Computed values

With PBEsol, we obtain for SrPbBr<sub>3</sub>Cl (Pmm2, no. 25) (remark: doubtful: the cell and its end members may not have kept one structure) a formation energy referenced to the P4/mmm phases of SrPbCl<sub>4</sub> and SrPbBr<sub>4</sub> of 7.149 meV per atom.